Computed values

r²SCAN+U predicts that Na8Sr3MgNi4F24 (P1, no. 1) (remark: the magnetic order is undecided) has a site magnetic moment (max.) of 1.74 μ_B, a saturation magnetisation μ_0M_s of 0.18 T and an energy of the lowest non-ferromagnetic order relative to the ferromagnetic state of 0.0 meV per magnetic atom.

PBE gives CaGeB3 (P2/m) a net magnetic moment μ of 0.0 Bohr magnetons per atom.

r²SCAN+U gives Mn7O8 (manganese oxide) (C2, no. 5) a net magnetic moment μ of 0.3 Bohr magnetons per atom.

PBEsol gives MoSi2-type Hf2Cu (I4/mmm) a formation enthalpy of -0.2 eV atom⁻¹.

r2SCAN predicts that Y2InGe2 (yttrium indium germanide) (P4/mbm, no. 127) has a formation enthalpy of -0.8 eV atom⁻¹.

PBEsol gives Ca6Ag6SbAsP4 (P-6, no. 174) a formation enthalpy of -0.8 eV atom⁻¹.

PBEsol predicts that rock salt CaTe ((001) plane strained biaxially by +1%) has a longitudinal sound speed in the polycrystalline material of 4.010 km s⁻¹, a transverse elastic wave velocity in the polycrystal of 2.367 km s⁻¹ and a Debye temperature ΘD from the average sound velocity of 246.8 K.

PBEsol, at 300 K with vibrations predicts that Cu4HfS4 (copper hafnium sulfide) (P-43m, no. 215) has a PBEsol volume at room temperature including vibrational effects of 17.90 Å3/atom.